DFT results

- BiSbO4 (Cmmm): LDA cell volume (Z = 2) 173.3 Å³
- Sr2Ac2O5 (Cmce): HSE06 volume of the conventional unit cell (Z = 4) 613.1 Å³, volume per atom 17.03 Å³
- Cd3ZnSeTe3 (R3m): HSE06 volume of the unit cell (hexagonal axes, 24 atoms) 769.9 Å³
- Li-Os compound LiOs (P4/nmm): PBE unit-cell volume 58.20 Å³, number of formula units Z 2
- AgAlNCl (R3m): vdW-DF-cx unit cell volume (hexagonal axes, 12 atoms) 234.0 Å³
- Rb3O4F (I4/mmm): r2SCAN cell volume (16 atoms) 323.7 Å³, volume per atom 20.23 Å³
- lanthanum hydride LaH2 (P3m1): r2SCAN+rVV10 unit cell volume (18 atoms) 266.8 Å³, volume per atom 14.82 Å³
- HfP2 (P6/mmm): r2SCAN+SOC unit cell volume (Z = 1) 48.05 Å³, volume per atom 16.02 Å³
- Tl2BiSbSe4 (Imma): r2SCAN+rVV10 unit cell volume 913.9 Å³, number of formula units Z 4
- AlBN2 (P3m1): PBE+D3(BJ) unit cell volume (16 atoms) 143.1 Å³, volume per atom 8.941 Å³
- FeAlGa (Fdd2): r2SCAN unit cell volume (Z = 8) 301.7 Å³
- Zr2AlN MAX phase: PET-MAD-S 1.6 (machine-learned potential) unit cell volume 131.4 Å³, number of atoms in the cell 8, volume per atom 16.42 Å³
- SrMgPd2Cd (I-4m2): r2SCAN unit cell volume (10 atoms) 223.5 Å³
- CsRbSnBr2I4 (Cm): PBE unit-cell volume (18 atoms) 815.3 Å³
- Ni(N2H4)3(NO3)2 (P-3c1): r2SCAN+rVV10 unit cell volume 413.6 Å³, number of atoms in the cell 54
- Sn3SO6 (P21/m): LDA cell volume V 292.3 Å³, number of atoms in the cell 20
- body-centered cubic K: PBEsol unit cell volume 141.5 Å³, number of atoms in the cell 2, volume per atom 70.74 Å³
- RbAgCl2 (P-3m1): PBEsol volume of the conventional unit cell 104.6 Å³, number of formula units Z 1
- calcium manganese chromium selenide CaMnCr4Se8 (F-43m): r2SCAN volume of the conventional unit cell 1287 Å³, number of atoms in the cell 56
- TeO2 (Pnma): r2SCAN unit cell volume (12 atoms) 167.4 Å³
- lutetium aluminum oxide LuAlO3 (R32): PBEsol volume of the unit cell (hexagonal axes) 331.0 Å³, number of atoms in the cell 30, volume per atom 11.03 Å³
- TlVCGe (R3m): PBEsol cell volume V (hexagonal axes) 234.8 Å³, number of formula units Z 3, volume per atom 19.57 Å³
- molybdenum palladium silicide MoPdSi2 (P4/mmm): r2SCAN+SOC volume of the conventional unit cell 55.61 Å³, number of atoms in the cell 4
- potassium neodymium telluride K5Nd2Te3 (R-3m): r2SCAN cell volume V (hexagonal axes, 30 atoms) 1527 Å³